Computed values

In the lab, In2S3 (β, I41/amd) shows a density of 4.613 g/cm³ (single crystal). With optB86b-vdW, we obtain for In2S3 (space group P-3m1) a crystallographic density Dx of 4.42 g/cm^3 and an energy above the convex hull of competing phases of 28 meV atom⁻¹. With PBE, we obtain for Sc3Ti3Al2Ge2 (space group P4mm) a crystallographic density Dx of 4.34 g/cm^3, an energy above the convex hull of competing phases of 37 meV atom⁻¹, an E_coh per atom of 4.83 eV per atom and a DOS(EF) of 0.84 per eV per atom. Calculations on InCrO₃ (space group No. 161) with r²SCAN+U+rVV10 yield a crystallographic density Dx of 6.54 g/cm^3 and an energy above the convex hull of competing phases of 38 meV atom⁻¹. Calculations on lead monoiodide (PbI) (space group No. 164) with rev-vdW-DF2 yield a crystallographic density Dx of 7.28 g/cm^3, an energy above the convex hull of competing phases of 363 meV atom⁻¹ and a DOS(EF) of 0.41 per eV per atom. With r²SCAN+rVV10, we obtain for RhSCl (space group No. 11) a crystallographic density Dx of 4.88 g/cm^3 and an E_coh per atom of 4.18 eV per atom. Calculations on calcium indate (CaIn₂O₄) (space group No. 227) with r²SCAN+rVV10 yield a crystallographic density Dx of 5.59 g/cm^3 and an E_coh per atom of 5.00 eV per atom. With r²SCAN+rVV10, we obtain for RbRu₂O₅Cl (space group No. 8) a crystallographic density Dx of 4.38 g/cm^3, an energy above the convex hull of competing phases of 112 meV atom⁻¹ and an E_coh per atom of 4.54 eV per atom. With r²SCAN, we obtain for antiperovskite Ca₃BiN (space group No. 221) a crystallographic density Dx of 4.89 g/cm^3 and an E_coh per atom of 3.88 eV per atom. With PBE, we obtain for Cs₂Ba₂Au₇Sn₂ (space group No. 166) a crystallographic density Dx of 8.74 g/cm^3, an energy above the convex hull of competing phases of 82 meV atom⁻¹, an E_coh per atom of 3.00 eV per atom and a DOS(EF) of 0.46 per eV per atom. Experimentally, GeSeS (β) has a density of 3.6 g/cm³ (phase obtained by shock compression). With r²SCAN+D4, we obtain for GeSeS (space group No. 6) a crystallographic density Dx of 4.12 g/cm^3 and an energy above the convex hull of competing phases of 50 meV atom⁻¹. With r²SCAN, we obtain for Ac₄Pd₁₁Cu (space group No. 139) a crystallographic density Dx of 11.33 g/cm^3, an energy above the convex hull of competing phases of 57 meV atom⁻¹, an E_coh per atom of 4.63 eV per atom and a DOS(EF) of 0.20 per eV per atom. Calculations on Li₂ZnO₂ (space group No. 137) with r²SCAN yield a crystallographic density Dx of 3.86 g/cm^3, an energy above the convex hull of competing phases of 43 meV atom⁻¹ and an E_coh per atom of 3.88 eV per atom. Calculations on Rb₃Mn₂F₇ (space group No. 139) with r²SCAN+U+rVV10 yield a crystallographic density Dx of 4.21 g/cm^3 and an energy above the convex hull of competing phases of 0 meV atom⁻¹. With r²SCAN+rVV10, we obtain for TlInSnTe₄ (space group No. 23) a crystallographic density Dx of 6.12 g/cm^3, an energy above the convex hull of competing phases of 34 meV atom⁻¹ and an E_coh per atom of 2.96 eV per atom. With r²SCAN, we obtain for La2MgO4 (space group P42/ncm) a crystallographic density Dx of 6.30 g/cm^3, an energy above the convex hull of competing phases of 33 meV atom⁻¹ and an E_coh per atom of 6.44 eV per atom. Calculations on TiTaO4 (space group I41md) with r²SCAN+U yield a crystallographic density Dx of 7.09 g/cm^3 and an energy above the convex hull of competing phases of -53 meV atom⁻¹.